{"compound": "intermetallic FrAuSn2", "space_group": "Cmcm", "method": "DFT-r2SCAN", "calculated band gap including spin-orbit coupling [eV]": 0.00}
{"compound": "Ni3MoTe4 (nickel molybdenum telluride)", "space_group": "P-43m", "method": "DFT-r2SCAN", "calculated band gap including spin-orbit coupling [eV]": 0.00}